First-principles data

Al2NiCo5 [I4/mmm, no. 139] by MEAM (force field) (remark: doubtful: the cell and its end members may not have kept one structure) => ΔE_mix vs. Pm-3m Ni3Al and Pm-3m Co3Al -4.178 meV per atom